First-principles data

| crystal | symmetry | theory | mean polar LO phonon energy [meV] |
|---|---|---|---|
| Br$_{2}$O$_{5}$Sb$_{4}$ | P2$_{1}$/c | r2SCAN | 32 |
| ordered In$_{0.25}$Ga$_{0.75}$N | P3m1 | r2SCAN | 84 |
| AgIn$_{5}$S$_{8}$ | P$\bar{4}$2m | r2SCAN+rVV10 and r2SCAN | 26 |
| Al$_{10}$O$_{19}$Si$_{2}$ | Pm | r2SCAN | 92 |
| Ag$_{2}$CdS$_{4}$Si | I$\bar{4}$2m | r2SCAN | 32 |
| double perovskite Ba$_{2}$O$_{6}$ScTa | - | r2SCAN | 74 |
| InPSZn | R3m | r2SCAN | 38 |